Simulation summary

LiCaPaF8 in I-4
functional: r2SCAN
energy above hull: 0.0 meV/atom
cohesive energy: 5.50 eV/atom
density: 4.74 g/cm³
formation energy with spin-orbit coupling: -3.961 eV/atom

Sc3Rh7As4 in C2/m
functional: r2SCAN
reflectance (450 nm): 50 %
reflectance (550 nm): 54 %
reflectance (633 nm): 54 %
reflectance (650 nm): 54 %

Ba2PbTe3 in Immm
functional: r²SCAN+rVV10 shifted to the HSE06 gap
calculated onset above band gap: 0.00 eV
onset of direct absorption at 10 per μm: 2.23 eV
direct absorption at 589 nm: 0.00 per μm
efficiency of an ideal solar cell 0.5 μm thick by direct absorption: 18.4 %

Tl2HgBr8 in C2/m
functional: r²SCAN+rVV10
energy of formation: -0.51 eV/atom

SrMoF6 in R-3
functional: r²SCAN+U
net moment: 0.25 μB/atom

Y2RuCu3Ga4 in P-4m2
functional: r2SCAN
width of hyperbolic range: 0.00 eV
mean interband ε2 from 800 to 2500 nm: 48

Bi2PoTe2 in C2/m
functional: r²SCAN with spin-orbit coupling
inversion energy by r2SCAN (negative if inverted): -0.87 eV

Ca2PdIn in P4/mmm
functional: PET-OMat-S (machine-learned potential)
remark: doubtful: it relaxed to a cell whose proportions differ from the given one's by over 8%
energy of formation: -0.56 eV/atom